Simulation summary

We ran r²SCAN on the palladium zinc boride Pd3ZnB (space group Cmmm, no. 65) and found that its volume of the conventional unit cell (20 atoms) is 273.2 Å³.